With r²SCAN, we obtain for MgTaN2 (space group R-3m) a unit cell volume (hexagonal axes, 12 atoms) of 124.4 Å³.
Calculations on LaYAgIn (space group F-43m) with r²SCAN yield a cell volume V (Z = 4) of 444.0 Å³.
Calculations on Sn2Ge8Se5STe4 (space group Amm2) with GGA-PBEsol yield a unit cell volume (40 atoms) of 980.6 Å³.
With rigid-ion Morse (force field), we obtain for Sr2ZrTiO6 (space group P4/mbm) a unit cell volume of 262.2 Å³ and a number of atoms in the cell of 20.
Calculations on Tl6PtI4 (space group Im-3m) with r2SCAN+rVV10 yield a conventional cell volume (Z = 2) of 883.5 Å³ and a volume per atom of 40.16 Å³.
Calculations on ordered Ge0.25Si0.75C (space group P3m1) with GGA-PBE yield a unit cell volume (8 atoms) of 89.39 Å³ and a volume per atom of 11.17 Å³.
With LDA, we obtain for Cs2Sr2PAs (space group P4mm) a volume of the conventional unit cell of 221.3 Å³ and a number of formula units Z of 1.
Calculations on Na2SrI4 (space group C2/m) with PET-OMat-S+D3(BJ) (machine-learned potential) yield a volume of the conventional unit cell of 538.7 Å³ and a number of atoms in the cell of 14.
With r²SCAN, we obtain for BiHgScS4 (space group C2/m) a unit-cell volume of 657.4 Å³ and a number of atoms in the cell of 28.
Calculations on Sc2Pt2Ag (space group P4/mbm) with r²SCAN yield a unit cell volume (Z = 2) of 185.2 Å³.
With r²SCAN, we obtain for KIO3 (space group Cm) a unit cell volume (Z = 4) of 355.8 Å³.
Calculations on cubic Laves phase NbCr2 with OFR2 yield a unit cell volume (24 atoms) of 323.2 Å³.
Calculations on AgPb2US5 (space group Cmc21) with r2SCAN+rVV10 yield a unit cell volume of 885.2 Å³, a number of formula units Z of 4 and a volume per atom of 24.59 Å³.
With LDA, we obtain for KHg2InSe4 (space group I222) (remark: doubtful: it relaxed to a cell whose proportions differ from the given one's by over 8%) a unit cell volume of 451.6 Å³ and a number of formula units Z of 2.
With PET-MAD-S 1.6 (machine-learned potential), we obtain for Si2CGe (space group Pm) a unit cell volume (12 atoms) of 177.8 Å³ and a volume per atom of 14.82 Å³.
Calculations on Zr2S2TeSe (space group P3m1) with PBE+D3(BJ) (remark: doubtful) yield a volume of the conventional unit cell of 287.3 Å³ and a number of atoms in the cell of 12.